Simulation summary

When Nb6SnTe in Pm-3 is calculated with r2SCAN+rVV10, the conventional cell volume is 146.2 Å³ and the number of atoms in the cell is 8.
We ran r2SCAN+D4 on NbSeI3 in P2/c and found that its conventional cell volume is 707.2 Å³, its number of atoms in the cell is 20 and its volume per atom is 35.36 Å³.
When CoOs3Ga in Cm is calculated with MACE-MPA-0 (machine-learned potential), the conventional cell volume is 134.4 Å³ and the number of atoms in the cell is 10.
We ran PBE+U on Mg4MnO5 in P3m1 and found that its conventional cell volume is 251.4 Å³ and its number of atoms in the cell is 20.